Q: What does r2SCAN give for tetragonal W-Ru-Ag compound W2RuAg in P4/mmm, tetragonal?
A: The density of states within about 0.4 eV of the Fermi level is 0.590 states/eV per atom.

Task: estimate the PBEsol result for rhombohedral Ta-W-Co-Cu compound TaWCo9Cu in R3m, rhombohedral.
Answer: density of states within about 0.4 eV of the Fermi level 1.076 states/eV per atom, spin polarisation near the Fermi level -44.24 % and largest spin moment on one atom 1.290 μB

Q: What does r2SCAN give for the neutral indium vacancy (site 1 of 2) in triclinic In2AlBSb4 in P1, triclinic (calculated in a cell of 32 atoms)?
A: The density of states within about 0.4 eV of the Fermi level is 0.236 states/eV per atom.

Q: What does HISS give for the neutral indium vacancy (4-fold site) in trigonal In2AlN2As in P3m1, trigonal (calculated in a cell of 24 atoms)?
A: The density of states within about 0.4 eV of the Fermi level is 0.301 states/eV per atom.

Q: What does optB88-vdW give for tetragonal MgRh2PtB (magnesium rhodium platinum boride) in P4/mmm, tetragonal?
A: The density of states within about 0.4 eV of the Fermi level is 0.643 states/eV per atom.

Task: estimate the r2SCAN result for iron substituting for vanadium in pyrochlore Y2V2O7 (site fraction 1/8).
Answer: density of states within about 0.4 eV of the Fermi level 0.198 states/eV per atom, spin polarisation near the Fermi level 92.75 %, net spin moment of the cell 11 μB and largest spin moment on one atom 3.954 μB

Q: What does TM give for a neutral rhodium antisite on the copper site (next to 10 Cu and 2 Rh) in cubic Rh-Cu compound RhCu7 in Fm-3m, cubic (calculated in a cell of 32 atoms)?
A: The density of states within about 0.4 eV of the Fermi level is 0.508 states/eV per atom.

Task: estimate the PBEsol result for gold substituting for cobalt in L10 CoPt (site fraction 1/16).
Answer: density of states within about 0.4 eV of the Fermi level 1.145 states/eV per atom, spin polarisation near the Fermi level -54.90 %, net spin moment of the cell 34.48 μB and largest spin moment on one atom 1.932 μB